DFT results

When In3GaN2Sb2 (Pm) is calculated with r2SCAN, the computed energy gap is 0.0 eV.

When TiMoNi14 (P4/mmm) is calculated with r2SCAN, the volume per atom is 11 Å3/atom.

In the lab, LiMnCrF6 (trigonal, P321) shows a density of 3.698 g/cm³ (X-ray density). When LiMnCrF6 (P-31c) is calculated with r2SCAN+U, the E_hull is 62 meV/atom and the D_calc is 3.64 g/cm³.

We ran HSE06 + spin-orbit coupling on hole transport in Be(H2PO2)2 (P41212) and found that its S (600 K, doping 1e+18 cm⁻³) is 748 μV/K, its S (600 K, doping 1e+19 cm⁻³) is 550 μV/K, its S (600 K, doping 1e+20 cm⁻³) is 352 μV/K and its S (600 K, doping 1e+21 cm⁻³) is 160 μV/K.

We ran HSE06 on Ba3Mo2O9 (C2/c) and found that its volume per atom is 15 Å3/atom.

When NiTe2 (P-3m1) is measured, the formation enthalpy is -21 kcal/mol (298 K). We ran PBE+D3 on 1T-NiTe2 (P-3m1) (remark: D3 may have made this false) and found that its formation energy per atom is -0.3 eV atom⁻¹.

We ran r2SCAN+rVV10 shifted to the HSE06 gap on Na3La2YSe6 (C2/m) and found that its long-wavelength limit of the optical refractive index n∞ is 2.36, its high-frequency dielectric constant ε∞ is 5.55, its refractive index at 589 nm is 2.52, its birefringence Δn at long wavelengths is 0.127, its Δn(589 nm) is 0.166 and its reciprocal dispersive power is 10.

We ran HSE06+D3 on H4GeNBr3 (R3) and found that its volume per atom is 21 Å3/atom.